Computed values

AgFeSiO₄ (Pnma) by DFT (r2SCAN) → magnetic moment 0.00 μB/formula unit
manganese iron germanide (MnFeGe) (Pmmn) by DFT (PBEsol) (remark: other calculations of this phase find no net moment) → total spin moment per formula unit 4.75 μB
intermetallic CoCu (Amm2) by DFT (r2SCAN) (remark: another spin order may be lower) → total spin moment 1.86 μB/formula unit
intermetallic Sc₂CrMn₂Fe (C2/m) by DFT (PBEsol) (remark: doubtful; another spin order may be lower) → total magnetic moment 1.70 μB per formula unit